Sr4NiPtCu2P4 [Imm2]
functional: HSE06
unit cell volume (Z = 2): 500.1 Å³
volume per atom: 20.84 Å³

TiCo2Al [P4/mmm]
functional: LDA
remark: doubtful
volume of the unit cell: 46.35 Å³
number of atoms in the cell: 4

Sc2GeSe [R-3m]
functional: MACE-MPA-0 (machine-learned potential)
volume of the unit cell (hexagonal axes, Z = 3): 250.4 Å³

Sr2Mg3O5 [P-1]
functional: r²SCAN
cell volume V (Z = 8): 1024 Å³